At the DFT-r2SCAN level, hexagonal Zr₂NiAs₂ (P6₃/mmc) shows a ρph(300 K) along the best-conducting direction (r2SCAN) of 40.24 μΩ-cm, a r2SCAN electrical resistivity anisotropy ratio (max/min) of 1.08, a phonon-limited resistivity at 77 K from the Ziman formula (r2SCAN) of 7.01 μΩ-cm, a r2SCAN phonon-limited TCR at 300 K of 0.358 % per K, a Drude relaxation time at 300 K of 22.2 fs and an intraband plasma energy at the r2SCAN level of 2.31 eV.

At the DFT-r2SCAN level, tetragonal Sc₄Hf₂TaWOs₈ (P4/mmm) shows a ρph(300 K) along the best-conducting direction (r2SCAN) of 6.34 μΩ-cm, a r2SCAN electrical resistivity anisotropy ratio (max/min) of 1.02, a phonon-limited resistivity at 77 K from the Ziman formula (r2SCAN) of 0.98 μΩ-cm, a r2SCAN phonon-limited TCR at 300 K of 0.364 % per K, a Drude relaxation time at 300 K of 53.8 fs and an intraband plasma energy at the r2SCAN level of 3.76 eV.

According to DFT-r2SCAN, TiFe (Pm-3m) has a ρph(300 K) along the best-conducting direction (r2SCAN) of 6.61 μΩ-cm, a r2SCAN electrical resistivity anisotropy ratio (max/min) of 1.00, a phonon-limited resistivity at 77 K from the Ziman formula (r2SCAN) of 0.54 μΩ-cm, a temperature coefficient of resistivity (TCR) due to electron-phonon scattering at 300 K of 0.408 % per K, a Drude momentum relaxation time at T = 300 K calculated with r²SCAN of 53.7 fs and an intraband plasma energy at the r2SCAN level of 3.71 eV.

According to DFT-r2SCAN, monoclinic TiVC₂ (C2/m) has a ρph(300 K) along the best-conducting direction (r2SCAN) of 31.04 μΩ-cm, a r2SCAN electrical resistivity anisotropy ratio (max/min) of 1.22, a phonon-limited resistivity at 77 K from the Ziman formula (r2SCAN) of 2.66 μΩ-cm, a r2SCAN phonon-limited TCR at 300 K of 0.452 % per K, a Drude relaxation time at 300 K of 6.96 fs and an intraband plasma energy at the r2SCAN level of 4.49 eV.

According to DFT-r2SCAN, trigonal Mg₂AgB₃ (P3̄m1) has a ρph(300 K) along the best-conducting direction (r2SCAN) of 8.58 μΩ-cm, a r2SCAN electrical resistivity anisotropy ratio (max/min) of 2.99, a phonon-limited resistivity at 77 K from the Ziman formula (r2SCAN) of 0.73 μΩ-cm, a temperature coefficient of resistivity (TCR) due to electron-phonon scattering at 300 K of 0.564 % per K, a Drude momentum relaxation time at T = 300 K calculated with r²SCAN of 17.7 fs and an intraband plasma energy at the r2SCAN level of 5.00 eV.

At the DFT-r2SCAN level, tetragonal Li₂In₅ (P4/mbm) shows a ρph(300 K) along the best-conducting direction (r2SCAN) of 17.56 μΩ-cm.